DFT results

formula  space group  functional  result
Ba2Au6InSi  R-3m  DFT (r2SCAN)  Ba 5d projected DOS at the Fermi level (states/eV per Ba atom) 0.48; Au 5d projected DOS at the Fermi level (states/eV per Au atom) 0.068; In 5s projected DOS at the Fermi level (states/eV per In atom) 0.063; In 5p projected DOS at the Fermi level (states/eV per In atom) 0.48; Si 3p projected DOS at the Fermi level (states/eV per Si atom) 0.39
Nb2RuB2  Immm  DFT (r2SCAN)  Nb 4d projected DOS at the Fermi level (states/eV per Nb atom) 0.66; Ru 4d projected DOS at the Fermi level (states/eV per Ru atom) 0.75; B 2p projected DOS at the Fermi level (states/eV per B atom) 0.12